{"compound": "C5Ge3Si2", "space_group": "R3m", "method": "r²SCAN", "unit cell volume (hexagonal axes, 30 atoms) [Å³]": 345.6}